Simulation summary

ordered In0.5Al0.5Sb (space group #115)
functional: DFT-PBE
volume of the conventional unit cell: 133.3 Å³
number of atoms in the cell: 4

LaScCu2O2Te2 (space group P4mm)
functional: DFT-r2SCAN
volume of the conventional unit cell (8 atoms): 149.8 Å³